When tetragonal Li5LuF8 (I-4m2, no. 119) is calculated with r2SCAN, the volume of the unit cell is 271.5 Å³, the number of formula units Z is 2 and the volume per atom is 9.698 Å³.
We ran PBE+D3(BJ) on tolbachite (CuCl2) (C2/m) and found that its volume of the unit cell (Z = 2) is 129.2 Å³.
When Mn2FeCoN4 (I-4) is calculated with PBEsol, the volume of the unit cell (Z = 2) is 147.8 Å³ and the volume per atom is 9.238 Å³.
When orthorhombic AlWTi (Cmcm, no. 63) is calculated with PBEsol, the volume of the unit cell is 184.9 Å³, the number of atoms in the cell is 12 and the volume per atom is 15.41 Å³.
When tetragonal Rh3Ga (I4/mmm, no. 139) is calculated with r²SCAN+rVV10, the volume of the unit cell is 109.5 Å³ and the number of atoms in the cell is 8.
When ScLiS2 (P3m1) is calculated with PBEsol, the volume of the unit cell (4 atoms) is 75.99 Å³ and the volume per atom is 19.00 Å³.
We ran PBEsol on hexagonal BiAgSr (P-6m2, no. 187) and found that its volume of the unit cell is 90.06 Å³ and its number of formula units Z is 1.
When Na2S2O6 (P321) is calculated with r2SCAN, the volume of the unit cell (Z = 3) is 416.4 Å³ and the volume per atom is 13.88 Å³.